Simulation summary

Calculations on CdZn₂S₂Se in Imm2 with PBEsol yield a cell volume of 263.0 Å³ and a number of formula units Z of 2. Calculations on zinc-blende HfC in F-43m with PBEsol yield a cell volume of 126.1 Å³, a number of formula units Z of 4 and a volume per atom of 15.77 Å³. With r2SCAN, we obtain for SrZrN2 in I41/amd a cell volume of 236.0 Å³ and a number of formula units Z of 4. Calculations on Rh4CuAl5 in P4/mmm with PBEsol yield a cell volume of 130.9 Å³, a number of formula units Z of 1 and a volume per atom of 13.09 Å³. With PBE+D3(BJ), we obtain for In₂PBr in Pmn2₁ a cell volume (Z = 2) of 233.3 Å³ and a volume per atom of 29.16 Å³. With r2SCAN, we obtain for Zn₃BN₃ in R3̄ a cell volume (hexagonal axes) of 1501 Å³ and a number of formula units Z of 18. Calculations on LiYS2 in R-3m with HSE06 yield a cell volume (hexagonal axes) of 243.0 Å³, a number of atoms in the cell of 12 and a volume per atom of 20.25 Å³. Calculations on Mo₃S₅Te in Cm with r2SCAN+D3(BJ) yield a cell volume of 346.4 Å³ and a number of atoms in the cell of 18. Calculations on RbKCdTe in F-43m with PBEsol yield a cell volume of 585.3 Å³, a number of formula units Z of 4 and a volume per atom of 36.58 Å³. With r2SCAN, we obtain for Ag₃RhHfO₅ in Cmc2₁ a cell volume (80 atoms) of 1110 Å³ and a volume per atom of 13.87 Å³. With r2SCAN+rVV10, we obtain for Na₂Se₂O₇ in P1̄ a cell volume (22 atoms) of 298.5 Å³ and a volume per atom of 13.57 Å³. Calculations on WSnS₄ in P3̄m1 with vdW-DF-cx yield a cell volume (Z = 2) of 235.9 Å³.